First-principles data

Compound & Symmetry & Functional & Result \\
\hline
ordered Mg$_{0.5}$Hg$_{0.5}$S & P3m1 & r²SCAN & explicit (electron-phonon) part of the temperature derivative of the energy gap at 300 K -0.29 meV/K; band gap ZPR at fixed lattice parameters -95 meV; electron-phonon renormalization of the band gap at 300 K (fixed lattice) -148 meV \\
Zr$_{2}$N$_{2}$S & P6$_{3}$/mmc & r²SCAN & rate of change of band-gap energy with temperature at 300 K -0.05 meV/K; zero-point motion correction to the bandgap -103 meV; E$_{g}$(300 K) − E$_{g}$(static lattice) -105 meV; E$_{g}$(300 K) − E$_{g}$(0 K) -2 meV; average electronic contribution to the dielectric constant 8.60 \\